When MgPd2 intermetallic (Pnma) is calculated with linear response in r2SCAN, the EPC constant λ calculated with r2SCAN is 0.090.